Computed values

Calculations on orthorhombic RbSbO3 (Cmmm) with r2SCAN+rVV10 yield a unit cell volume (20 atoms) of 271.6 Å³. Calculations on orthorhombic silicon diselenide (Ibam) with PBE+D3 yield a volume of the unit cell (12 atoms) of 334.6 Å³. Calculations on cubic Sc3TaN4 (Pm-3m) with r2SCAN yield a unit-cell volume of 87.68 Å³, a number of atoms in the cell of 8 and a volume per atom of 10.96 Å³. With r2SCAN, we obtain for K4NpPu3O8 (R-3m) a conventional cell volume (hexagonal axes) of 834.2 Å³, a number of formula units Z of 3 and a volume per atom of 17.38 Å³. With MACE-MPA-0 (machine-learned potential), we obtain for trigonal Na2SeO (P31m) a unit-cell volume of 243.6 Å³ and a number of formula units Z of 3. Calculations on InGaAl2O6 (R3) with r2SCAN yield a unit-cell volume (hexagonal axes) of 292.7 Å³, a number of formula units Z of 3 and a volume per atom of 9.758 Å³. Calculations on triclinic C28H22N2Nd2O18 (P-1) with r2SCAN+rVV10 yield a unit cell volume of 705.6 Å³ and a number of formula units Z of 1. Calculations on InGaAlBN4 (I-4) with rev-vdW-DF2 yield a unit cell volume of 170.8 Å³ and a number of atoms in the cell of 16. With r2SCAN, we obtain for tetragonal MnNi2GaH (P4/mmm) a cell volume of 49.95 Å³ and a number of formula units Z of 1. With r2SCAN+rVV10, we obtain for monoclinic C7H3NO4Pb (P2_1/c) a conventional cell volume (Z = 4) of 721.9 Å³. Calculations on tetragonal CdZn2S3 (I-4m2) with PBEsol yield a cell volume V of 251.5 Å³ and a number of atoms in the cell of 12. With r2SCAN+rVV10, we obtain for SrAgScTe3 (Cmcm) a unit cell volume (Z = 4) of 691.0 Å³ and a volume per atom of 28.79 Å³. With PBEsol, we obtain for L12 CrPt3 a unit cell volume (Z = 1) of 57.50 Å³. Calculations on cubic AgCu2Sn (F-43m) with r2SCAN yield a volume of the conventional unit cell of 253.2 Å³ and a number of formula units Z of 4. With r2SCAN, we obtain for trigonal PdAuGe2 (P-3m1) a cell volume of 72.16 Å³ and a number of formula units Z of 1. With rev-vdW-DF2, we obtain for orthorhombic silicon monosulfide (Cmc2_1) a unit cell volume of 177.9 Å³ and a number of formula units Z of 4.